Q: What does PBE give for orthorhombic Fe$_3$Sm$_2$Ge$_5$ [Ibam, no. 72]?
A: The unit cell volume (40 atoms) is 678.8 Å³ and the volume per atom is 16.97 Å³.